{"compound": "SrCaAg₂Zn₂", "space_group": "#164", "method": "r2SCAN", "Sr-4d N(EF) per eV per Sr atom": 0.69, "Ca-3d N(EF) per eV per Ca atom": 0.51, "Ag-4d N(EF) per eV per Ag atom": 0.028, "Zn-3d N(EF) per eV per Zn atom": 0.004}
{"compound": "SrCuSb₂", "space_group": "#129", "method": "r2SCAN+rVV10", "Sr-4d N(EF) per eV per Sr atom": 0.34, "Cu-3d N(EF) per eV per Cu atom": 0.19, "Sb-5s N(EF) per eV per Sb atom": 0.020, "Sb-5p N(EF) per eV per Sb atom": 0.58}